Hg2CdF4 in P4/nmm by r2SCAN => volume of the unit cell (14 atoms) 221.6 Å³
K2S in Fm-3m by PET-OMAD-S (machine-learned potential) => volume of the unit cell 394.6 Å³, number of atoms in the cell 12, volume per atom 32.88 Å³